Simulation summary

compound, symmetry, theory, remark, result
orthorhombic CsCo2PaO6, "Cmcm, no. 63", r2SCAN+U, -, "electrons per atom (filled shells, Cs 5p) 5.9; band centre from the valence band top (filled shells, Cs 5p) -6.93 eV; electrons per atom (filled shells, Co 3d) 6.8; band centre from the valence band top (filled shells, Co 3d) -4.12 eV; electrons per atom (filled shells, Pa 6d) 1.6; band centre from the valence band top (filled shells, Pa 6d) -3.06 eV"
orthorhombic Li5URh6, "Cmmm, no. 65", r2SCAN, -, interband ε2 (3 eV) 17; interband ε2 (5 eV) 7.2
amorphous La44Si36Ta13Al7 oxynitride with 5% N, -, HSE06, a learned potential made the glass, calculated gap with tail states 4.89 eV
orthorhombic NaLiGeBr4, "Imma, no. 74", r2SCAN+rVV10, -, volume 27.4 Å³ per atom